First-principles data

* C23H13NO2 [P21/m]: r2SCAN+rVV10 electron effective mass me* along the b direction 4.3 mₑ, effective electron mass at 9° to the a direction 23 mₑ
* La2W2O9 [P-1], Cl on O's site, site 2i at 0.23 0.82 0.09: r2SCAN with HSE06 band edges (remark: further charges may be stable) zero-phonon line for hole capture in charge state 0 3.57 eV, structural relaxation energy after a defect of charge 0 captures a hole 0.83 eV, average phonon energy ⟨ħω⟩ for hole trapping at a defect of charge 0 75 meV, Huang–Rhys factor (lower bound) for hole capture in the 0 charge state 11.1, classical hole capture barrier from the configuration coordinate diagram (initial charge 0) 2.27 eV, vertical emission energy for radiative hole capture by the 0 state 2.74 eV
* Rb3DyHo2S6 [#12]: r2SCAN+rVV10 splitting of the top two valence bands 0.00 eV
* amorphous SiO2/largely crystalline HfO2 with an oxide layer whose cations are 50% Ga and 50% Sn: r2SCAN (remark: a learned potential made the glass) shift in threshold voltage 0.035 V, change in thickness on adding the layer 2.432 Å, formation energy E_f per cation (crystalline oxide reference) 0.567 eV